rhombohedral CrB3 (R-3m, rhombohedral) by PBEsol+DMFT => γ 4.192 mJ/(mol K²)
monoclinic SmZrF7 (P2_1, monoclinic) by r²SCAN => vibrational contribution to the entropy at 50 K 23.4 J/(mol K), vibrational contribution to the entropy at 100 K 76.5 J/(mol K), vibrational contribution to the entropy at 200 K 171.9 J/(mol K), vibrational contribution to the entropy at 298 K 243.9 J/(mol K), vibrational contribution to the entropy at 600 K 387.9 J/(mol K), vibrational contribution to the entropy at 1000 K 499.5 J/(mol K)
Y5Rh4Pd (P4/mmm) by r²SCAN => distance to the convex hull 7 meV atom⁻¹, energy of cohesion 5.52 eV/atom, DOS at E_F 0.48 per eV per atom, bare Sommerfeld coefficient 11.3 mJ/(mol K²), volumetric mass density 7.90 g/cm^3
LiBe2GaTe4 (I-42m) by a learned potential, harmonic, on a structure that the potential relaxed and DFT didn't => upper edge divided by lower edge of the lowest-frequency gap in the phonon spectrum computed with a machine-learning force field (1 without a gap) 1.38, zero-point vibrational energy (ZPVE) from a machine-learning interatomic potential 42.9 meV atom⁻¹, S_vib (298 K, MLIP) 248.0 J/(mol K)
monoclinic Sc5Ni2 (C2/c, monoclinic) by PET-OMat, by thermodynamic integration => melting point predicted by a universal machine-learning interatomic potential 937 K, heat of fusion by a universal potential 61.6 kJ/mol, ΔV/V on melting (uMLIP) 0.1 %
tetragonal NbRu2Cu (P4/mmm, tetragonal) by r²SCAN => distance to the convex hull 87 meV atom⁻¹, energy of cohesion 5.84 eV/atom, DOS at E_F 0.86 per eV per atom, bare Sommerfeld coefficient 8.12 mJ/(mol K²), volumetric mass density 10.61 g/cm^3
trigonal Mg3P2 (P-3m1, trigonal) by PBEsol => constant-pressure heat capacity (Cp) at room temperature 113.90 J/(mol K), standard entropy at 298.15 K 129.40 J/(mol K), long-wavelength refractive index n_∞ averaged over polarisation directions 3.049 [observed: Mg3P2 (Ia-3): standard entropy = 77 J/(mol K) (298 K)]
Pd5HgP (P4/mmm) by r²SCAN => distance to the convex hull 0.0 meV atom⁻¹, energy of cohesion 3.89 eV/atom, DOS at E_F 0.35 per eV per atom, bare Sommerfeld coefficient 5.74 mJ/(mol K²), volumetric mass density 11.57 g/cm^3, ΔE_f with SOC -0.417 eV/atom
triclinic GeVTe3 (P-1, triclinic) by r2SCAN+rVV10 => distance to the convex hull 44 meV atom⁻¹, energy of cohesion 3.61 eV/atom, DOS at E_F 0.09 per eV per atom, bare Sommerfeld coefficient 1.10 mJ/(mol K²), volumetric mass density 5.97 g/cm^3, ΔE_f with SOC -0.306 eV/atom
monoclinic Co2PtNi8 (C2/m, monoclinic) by PBEsol+DMFT => γ 225.9 mJ/(mol K²)
a-Ge–As–Te (15 at.% Ge, 21 at.% As and 64 at.% Te) by r2SCAN+rVV10 (remark: a learned potential made the glass) => vibrational entropy S_vib at room temperature 5.64 k_B per atom, phonon zero-point energy 20.7 meV atom⁻¹
orthorhombic V3FeRh4 (Pmc2_1, orthorhombic) by r²SCAN => distance to the convex hull 5 meV atom⁻¹, energy of cohesion 5.44 eV/atom, DOS at E_F 0.48 per eV per atom, bare Sommerfeld coefficient 9.12 mJ/(mol K²), volumetric mass density 9.61 g/cm^3
HfNiP (P63/mmc), (11-20) surface, 5.5 Å film by PBEsol+DMFT => γ 7.053 mJ/(mol K²)
cubic YScCuGa (F-43m, cubic) by r²SCAN => distance to the convex hull 61 meV atom⁻¹, energy of cohesion 4.18 eV/atom, DOS at E_F 0.58 per eV per atom, bare Sommerfeld coefficient 5.48 mJ/(mol K²), volumetric mass density 5.56 g/cm^3
rhombohedral Pd12Cu6Ge (R-3, rhombohedral) by r²SCAN => distance to the convex hull 44 meV atom⁻¹, energy of cohesion 4.16 eV/atom, DOS at E_F 0.62 per eV per atom, bare Sommerfeld coefficient 27.9 mJ/(mol K²), volumetric mass density 10.89 g/cm^3
tetragonal YCuSb2 (P4/nmm, tetragonal) by r²SCAN => C_v(50 K) 44.8 J/(mol K), C_v(100 K) 78.4 J/(mol K), C_v(200 K) 93.6 J/(mol K), C_v(298 K) 96.8 J/(mol K), C_v(600 K) 99.2 J/(mol K), C_v(1000 K) 99.6 J/(mol K)